{"compound": "tetragonal NH₄(HCl)₄Cl", "space_group": "I4₁/a", "method": "r2SCAN+rVV10", "E_hull [meV per atom]": 14, "cohesive energy per atom [eV per atom]": 2.80, "D_calc [g/cm³]": 1.38}
{"compound": "Tl2MnGaO6", "space_group": "P1", "method": "r2SCAN meta-GGA", "E_hull [meV per atom]": 98, "cohesive energy per atom [eV per atom]": 4.11, "D_calc [g/cm³]": 9.05, "energy of formation including the spin-orbit interaction [eV per atom]": -1.366}
{"compound": "monoclinic C₆H₁₀O₅", "space_group": "P2₁", "method": "r2SCAN+rVV10", "E_hull [meV per atom]": 202, "cohesive energy per atom [eV per atom]": 4.55, "D_calc [g/cm³]": 1.60}
{"compound": "orthorhombic KVO₃", "space_group": "Pbcm", "method": "r2SCAN meta-GGA", "E_hull [meV per atom]": 0.0, "cohesive energy per atom [eV per atom]": 5.35, "D_calc [g/cm³]": 2.93, "observed": "density 2.848 g/cm³ (orthorhombic, calculated from measured cell, X-ray density)"}
{"compound": "BaInNpBr6", "space_group": "P-31c", "method": "r2SCAN+U", "E_hull [meV per atom]": 71, "D_calc [g/cm³]": 4.32}
{"compound": "triclinic C₁₉H₁₆ClNO", "space_group": "P-1", "method": "r2SCAN+rVV10", "E_hull [meV per atom]": 224, "cohesive energy per atom [eV per atom]": 5.13, "D_calc [g/cm³]": 1.43}
{"compound": "monoclinic RbPb₂VCl₈", "space_group": "P2/m", "method": "r2SCAN+U+rVV10", "E_hull [meV per atom]": 105, "D_calc [g/cm³]": 3.92, "energy of formation including the spin-orbit interaction [eV per atom]": -1.439}
{"compound": "C8H16HgMnN12S8", "space_group": "I-4", "method": "r2SCAN+rVV10", "E_hull [meV per atom]": 87, "cohesive energy per atom [eV per atom]": 4.21, "D_calc [g/cm³]": 2.19, "energy of formation including the spin-orbit interaction [eV per atom]": -0.176}
{"compound": "monoclinic RaTeF", "space_group": "C2/m", "method": "r2SCAN+rVV10", "E_hull [meV per atom]": 17, "cohesive energy per atom [eV per atom]": 4.42, "D_calc [g/cm³]": 6.98, "energy of formation including the spin-orbit interaction [eV per atom]": -2.727}
{"compound": "RbNaZnTe2", "space_group": "C2/c", "method": "r2SCAN+rVV10", "E_hull [meV per atom]": 35, "cohesive energy per atom [eV per atom]": 2.65, "D_calc [g/cm³]": 4.11, "energy of formation including the spin-orbit interaction [eV per atom]": -0.918}
{"compound": "monoclinic C₈H₆FKO₃", "space_group": "P2₁/c", "method": "r2SCAN+rVV10", "E_hull [meV per atom]": 255, "cohesive energy per atom [eV per atom]": 5.10, "D_calc [g/cm³]": 1.74}
{"compound": "monoclinic C₁₃H₉F₄I₂NOS", "space_group": "P2₁", "method": "r2SCAN+rVV10", "E_hull [meV per atom]": 360, "cohesive energy per atom [eV per atom]": 4.74, "D_calc [g/cm³]": 2.33, "energy of formation including the spin-orbit interaction [eV per atom]": -0.276}
{"compound": "C14H20N2O10", "space_group": "P-1", "method": "r2SCAN+rVV10", "E_hull [meV per atom]": 168, "cohesive energy per atom [eV per atom]": 4.74, "D_calc [g/cm³]": 1.63}
{"compound": "rhombohedral ordered K₀.₅Li₀.₅HgI₃", "space_group": "R-3", "method": "r2SCAN+rVV10", "E_hull [meV per atom]": 41, "cohesive energy per atom [eV per atom]": 2.05, "D_calc [g/cm³]": 5.05, "energy of formation including the spin-orbit interaction [eV per atom]": -0.766}
{"compound": "orthorhombic Sr₂Pb₂YCu₃O₈", "space_group": "Pmna", "method": "r2SCAN meta-GGA", "E_hull [meV per atom]": 9, "cohesive energy per atom [eV per atom]": 4.91, "D_calc [g/cm³]": 7.23, "energy of formation including the spin-orbit interaction [eV per atom]": -1.899}
{"compound": "orthorhombic K₃Na₂SnP₃", "space_group": "Cmce", "method": "r2SCAN+rVV10", "E_hull [meV per atom]": 0.0, "cohesive energy per atom [eV per atom]": 2.67, "D_calc [g/cm³]": 2.55, "energy of formation including the spin-orbit interaction [eV per atom]": -0.544}
{"compound": "monoclinic NaFeSe₂", "space_group": "C2/c", "method": "r2SCAN meta-GGA", "E_hull [meV per atom]": 0.0, "cohesive energy per atom [eV per atom]": 3.49, "D_calc [g/cm³]": 3.99}
{"compound": "triclinic NiSnOS", "space_group": "P-1", "method": "r2SCAN meta-GGA", "E_hull [meV per atom]": 248, "cohesive energy per atom [eV per atom]": 4.16, "D_calc [g/cm³]": 5.58, "energy of formation including the spin-orbit interaction [eV per atom]": -0.727}
{"compound": "orthorhombic Rb₅ScO₄", "space_group": "Pmmn", "method": "r2SCAN meta-GGA", "E_hull [meV per atom]": 28, "cohesive energy per atom [eV per atom]": 3.76, "D_calc [g/cm³]": 3.77}
{"compound": "monoclinic RbCuCrF₆", "space_group": "C2", "method": "r2SCAN+U", "E_hull [meV per atom]": 16, "D_calc [g/cm³]": 3.88}
{"compound": "cubic ordered In₀.₂₅Ga₀.₇₅N", "space_group": "P-43m", "method": "r2SCAN meta-GGA", "E_hull [meV per atom]": 55, "cohesive energy per atom [eV per atom]": 4.22, "D_calc [g/cm³]": 6.39}
{"compound": "rhombohedral Sr(PF₆)Cl", "space_group": "R3m", "method": "r2SCAN meta-GGA", "E_hull [meV per atom]": 35, "cohesive energy per atom [eV per atom]": 4.38, "D_calc [g/cm³]": 3.12}
{"compound": "trigonal LaSc(AsO₄)₂", "space_group": "P-3m1", "method": "r2SCAN meta-GGA", "E_hull [meV per atom]": 85, "cohesive energy per atom [eV per atom]": 5.49, "D_calc [g/cm³]": 4.36}
{"compound": "trigonal Sr₃Fe₂TeO₉", "space_group": "P-3m1", "method": "r2SCAN+U", "E_hull [meV per atom]": 0.0, "D_calc [g/cm³]": 5.78, "energy of formation including the spin-orbit interaction [eV per atom]": -2.346}